First-principles data

| Compound | Space group | experiment | Method | Result |
|---|---|---|---|---|
| monoclinic HfZr₅C₆ | C2/m, no. 12 | - | r²SCAN | energy above the hull (EAH) 2 meV atom⁻¹; E_coh 7.72 eV atom⁻¹; density of states at the Fermi level 0.13 per eV per atom; γ_bare 3.6 mJ/(mol K²); density 7.54 g/cm³; energy of formation including the spin-orbit interaction -1.015 eV atom⁻¹ |
| tetragonal BaPuTi₂O₆ | P4/mmm, no. 123 | - | r2SCAN+U | energy above the hull (EAH) 18 meV atom⁻¹; density of states at the Fermi level 0.34 per eV per atom; γ_bare 7.9 mJ/(mol K²); density 7.68 g/cm³; density of states at the Fermi level with spin-orbit coupling 0.25 per eV per atom |
| orthorhombic FeRh₅Ga₆ | Immm, no. 71 | - | r²SCAN | energy above the hull (EAH) 43 meV atom⁻¹; E_coh 4.67 eV atom⁻¹; density of states at the Fermi level 0.21 per eV per atom; γ_bare 6.1 mJ/(mol K²); density 10.28 g/cm³ |
| tetragonal Zr₄MnCu | P4/mcc, no. 124 | - | r²SCAN | energy above the hull (EAH) 53 meV atom⁻¹; E_coh 5.03 eV atom⁻¹; density of states at the Fermi level 1.18 per eV per atom; γ_bare 16.62 mJ/(mol K²); density 6.87 g/cm³ |
| Ta3Ir4Al | P4/mmm | - | r²SCAN | energy above the hull (EAH) 6 meV atom⁻¹; E_coh 7.77 eV atom⁻¹; density of states at the Fermi level 0.57 per eV per atom; γ_bare 10.80 mJ/(mol K²); density 18.25 g/cm³; energy of formation including the spin-orbit interaction -0.766 eV atom⁻¹ |
| hexagonal CuTi₄N₂S | P6̄m2, no. 187 | - | r²SCAN | energy above the hull (EAH) 110 meV atom⁻¹; E_coh 5.75 eV atom⁻¹; density of states at the Fermi level 0.60 per eV per atom; γ_bare 11.28 mJ/(mol K²); density 5.35 g/cm³ |
| monoclinic Mg₄Zn₇ | - | density = 4.8 g/cm³ (directly measured density) | r²SCAN | energy above the hull (EAH) 3 meV atom⁻¹; E_coh 1.71 eV atom⁻¹; density of states at the Fermi level 0.22 per eV per atom; γ_bare 5.7 mJ/(mol K²); density 5.15 g/cm³ |
| rhombohedral Ba₂Zn₁₅Ga₂ | R3̄m, no. 166 | - | r²SCAN | energy above the hull (EAH) 93 meV atom⁻¹; E_coh 1.85 eV atom⁻¹; density of states at the Fermi level 0.17 per eV per atom; γ_bare 7.6 mJ/(mol K²); density 6.94 g/cm³ |